Formula & Space group & Theory & Result \\
\hline
ErTmO$_{2}$S & P3m1 & r²SCAN & electron effective mass in the ab plane 0.62 m_0; m$_{e}$*[001] 0.81 m_0 \\
Ca$_{3}$Nb$_{4}$O$_{12}$F$_{2}$ & R$\bar{3}$m & r²SCAN & electron effective mass in the ab plane 1.0 m_0; m$_{e}$*[001] 0.62 m_0 \\
InUBr$_{5}$ & C2/c & r2SCAN+U & electron effective mass m$_{e}$* along the a direction 43 m_0 \\
BaSr3N2H2 & Cm & r²SCAN & electron effective mass along [010] 0.85 m_0; effective mass of electrons at an angle of 4° to the crystallographic c axis 1.3 m_0; electron effective mass at 4° from the normal to the bc plane 3.5 m_0 \\
HgGaSeCl & P3m1 & r2SCAN+rVV10 & electron effective mass in the ab plane 0.18 m_0; m$_{e}$*[001] 0.34 m_0 \\
Na3Ir2O6 & R-3 & r²SCAN & electron effective mass in the ab plane 6.6 m_0; m$_{e}$*[001] 2.2 m_0 \\
rutile-type zinc fluoride & - & r²SCAN & electron effective mass in the ab plane 0.47 m_0; m$_{e}$*[001] 0.43 m_0 \\
Na4PbGe2Se6 & C2 & r2SCAN+rVV10 & electron effective mass along [010] 0.31 m_0; electron effective mass at 5° from the a axis 0.33 m_0; effective electron mass at 5° to the ab-plane normal 1.0 m_0 \\
BiN$_{2}$F$_{5}$ & Immm & r2SCAN+rVV10 & electron effective mass m$_{e}$* along the a direction 0.98 m_0; m$_{e}$*[001] 2.0 m_0; electron effective mass along [010] 2.8 m_0 \\
K2TlAl3F12 & R-3m & r²SCAN & electron effective mass in the ab plane 1.6 m_0; m$_{e}$*[001] 2.8 m_0 \\
Ba3Ga2SnO8 & P-3m1 & r²SCAN & electron effective mass in the ab plane 0.35 m_0; m$_{e}$*[001] 0.54 m_0 \\
europium(III) fluoride & Pnma & r²SCAN & m$_{e}$*[001] 36 m_0 \\
SrIr$_{2}$O$_{6}$ & P$\bar{3}$1m & r²SCAN & electron effective mass in the ab plane 2.8 m_0; m$_{e}$*[001] 3.9 m_0 \\
Ce$_{3}$CuSiS$_{7}$ & P6$_{3}$ & r²SCAN & electron effective mass in the ab plane 19 m_0; m$_{e}$*[001] 8.9 m_0 \\
SrAs$_{2}$O$_{4}$ & C2 & r2SCAN+rVV10 & m$_{e}$*[001] 0.74 m_0; electron effective mass along [010] 2.3 m_0 \\
Sr$_{2}$YbPaO$_{6}$ & R$\bar{3}$m & r²SCAN & electron effective mass in the ab plane 28 m_0; m$_{e}$*[001] 20 m_0 \\
ordered W$_{0.5}$Mo$_{0.5}$Se$_{1.5}$S$_{0.5}$ & P3m1 & r2SCAN+rVV10 & electron effective mass in the ab plane 0.29 m_0 \\
Tl$_{2}$OsBr$_{2}$Cl$_{4}$ & C2/m & r2SCAN+rVV10 & effective electron mass at 9° to the ab-plane normal 2.8 m_0; electron effective mass along [010] 5.0 m_0; electron effective mass at 9° from the a axis 9.2 m_0 \\
NaLuSe$_{2}$ & R$\bar{3}$m & r2SCAN+rVV10 & electron effective mass in the ab plane 0.42 m_0; m$_{e}$*[001] 0.70 m_0 \\
CdIn2GeN4 & I-42m & r²SCAN & electron effective mass in the ab plane 0.084 m_0; m$_{e}$*[001] 0.067 m_0 \\
Cu$_{4}$O(SeO$_{3}$)$_{3}$ & P$\bar{1}$ & r²SCAN & electron effective mass at 4° from the a axis 4.3 m_0; electron effective mass at 13° from [1$\bar{1}$$\bar{1}$] 14 m_0 \\
cadmium sulfite & P2$_{1}$/c & r²SCAN & electron effective mass at 5° from [10$\bar{1}$] 0.70 m_0; electron effective mass along [010] 0.94 m_0; electron effective mass at 25° from the normal to the bc plane 1.2 m_0 \\
CsRbSiO2S & C2/m & r2SCAN+rVV10 & electron effective mass at 7° from the a axis 0.35 m_0; electron effective mass along [010] 0.41 m_0; effective electron mass at 7° to the ab-plane normal 0.47 m_0 \\
KHoZnSe$_{3}$ & Cmcm & r2SCAN+rVV10 & electron effective mass m$_{e}$* along the a direction 0.27 m_0; electron effective mass along [010] 1.1 m_0; m$_{e}$*[001] 1.2 m_0 \\